First-principles data

With r²SCAN, we obtain for tetragonal CeUSb2 in P4/mmm, No. 123 a cell volume of 131.0 Å³ and a number of atoms in the cell of 4.
Calculations on KNaTe in F-43m with PBE+D3 yield a conventional cell volume (12 atoms) of 474.5 Å³.
With GGA-PBEsol, we obtain for tetragonal Mn2FeIr2CoGa2 in P-4m2, No. 115 a cell volume (Z = 1) of 99.68 Å³ and a volume per atom of 12.46 Å³.
Calculations on L11 PtCu in R-3m, No. 166 with SCAN yield a unit cell volume (hexagonal axes, Z = 3) of 79.88 Å³.
With r²SCAN, we obtain for tetragonal MgZn2O3 in I4/mmm, No. 139 a unit cell volume of 115.3 Å³ and a number of atoms in the cell of 12.
Calculations on Mg2ZnTe3 in P-3m1 with r²SCAN yield a cell volume of 152.4 Å³ and a number of atoms in the cell of 6.
With GGA-PBE, we obtain for cubic Co2Hg3Tl in Fd-3m, No. 227 a unit cell volume (96 atoms) of 1880 Å³.
With PET-OMAD-S+D3(BJ) (machine-learned potential), we obtain for monoclinic magnesium dicarbide (MgC2) in C2/c, No. 15 a volume of the unit cell of 139.0 Å³ and a number of formula units Z of 4.
Calculations on orthorhombic Y2Ni2Pt in Immm, No. 71 with r²SCAN yield a unit cell volume (Z = 2) of 181.3 Å³.
Calculations on monoclinic Al3PSe3 in Cm, No. 8 with HSE yield a unit cell volume of 331.0 Å³ and a number of formula units Z of 2.
With EAM (force field), we obtain for rhombohedral Pt3Ag in R-3m, No. 166 a unit-cell volume (hexagonal axes, 12 atoms) of 183.3 Å³.
With SevenNet-0+D3(BJ) (machine-learned potential), we obtain for tetragonal Hf2N2O in I4/mmm, No. 139 a unit cell volume (Z = 2) of 171.6 Å³ and a volume per atom of 17.16 Å³.
Calculations on cubic potassium hexabromorhenate(IV) with r²SCAN+rVV10 yield a cell volume V (Z = 4) of 1094 Å³.
With r²SCAN+rVV10, we obtain for rhombohedral Na4ZnP2 in R-3m, No. 166 a unit-cell volume (hexagonal axes) of 514.7 Å³ and a number of atoms in the cell of 21.
With GGA-PBEsol, we obtain for cubic PbGe in F-43m, No. 216 a cell volume of 251.4 Å³ and a number of atoms in the cell of 8.
With r²SCAN, we obtain for orthorhombic BaAu2SnSe4 in C2221, No. 20 a unit cell volume (Z = 4) of 933.4 Å³ and a volume per atom of 29.17 Å³.
With SevenNet-0 (machine-learned potential), we obtain for hexagonal Al3Zn in P63/mmc, No. 194 a cell volume of 130.7 Å³ and a number of formula units Z of 2.
Calculations on Cs2PbSnBr2Cl4 in I4/mmm with r²SCAN yield a conventional cell volume (20 atoms) of 743.9 Å³.
Calculations on monoclinic Cd2SnS3 in P21/m, No. 11 with r²SCAN yield a cell volume of 260.1 Å³ and a number of formula units Z of 2.
With HSE, we obtain for trigonal tricalcium dinitride (Ca3N2) in P-3m1, No. 164 a unit cell volume of 86.18 Å³ and a number of atoms in the cell of 5.
Calculations on orthorhombic InAl3Sb4 in Pmm2, No. 25 with HSE yield a volume of the conventional unit cell of 245.2 Å³ and a number of formula units Z of 1.
Calculations on cubic Mn2CuCd in F-43m, No. 216 with PET-OMat-S (machine-learned potential) yield a unit-cell volume (16 atoms) of 245.1 Å³.
Calculations on hexagonal SrCaPt10 in P6/mmm, No. 191 with GGA-PBE yield a volume of the unit cell of 225.7 Å³ and a number of formula units Z of 1.
Calculations on LaZrNO2 in Pmma with r²SCAN yield a unit-cell volume of 144.4 Å³ and a number of formula units Z of 2.
Calculations on KMo2O5 in Immm with r²SCANh yield a conventional cell volume (Z = 4) of 447.0 Å³.
Calculations on cubic silicon monotelluride (SiTe) in Fm-3m, No. 225 with r²SCAN+rVV10 yield a volume of the unit cell of 191.1 Å³ and a number of atoms in the cell of 8.
With MACE-MPA-0 (machine-learned potential), we obtain for rhombohedral barium bismuth oxide a unit cell volume (hexagonal axes, Z = 6) of 515.7 Å³.
With r²SCAN, we obtain for tetragonal KPdP in P4/mmm, No. 123 a unit cell volume (6 atoms) of 196.4 Å³.
Calculations on tetragonal Ti5Co4Pt in P4/mmm, No. 123 with EAM (force field) (remark: doubtful: it relaxed to a cell whose proportions differ from the given one's by over 8%) yield a unit cell volume (Z = 1) of 145.5 Å³.
With r²SCAN, we obtain for monoclinic Pt4CuAl in C2/m, No. 12 a unit cell volume (Z = 12) of 1035 Å³.
Calculations on rhombohedral NaBiTeSe in R3m, No. 160 with HSE06+D3 yield a unit-cell volume (hexagonal axes) of 330.4 Å³, a number of formula units Z of 3 and a volume per atom of 27.53 Å³.
Calculations on monoclinic Ag2HgSnSe2Te2 in C2, No. 5 with PET-OMat-S (machine-learned potential) yield a cell volume (Z = 2) of 510.7 Å³ and a volume per atom of 31.92 Å³.